DFT results

compound	symmetry	theory	remark	energy of mixing from Si2N2O and Ge2N2O in the Cmc21 structure [meV/atom]
SiGeN$_{2}$O	P2$_{1}$, No. 4	HSE06	doubtful: it includes the strain energy of another functional's geometry	1.884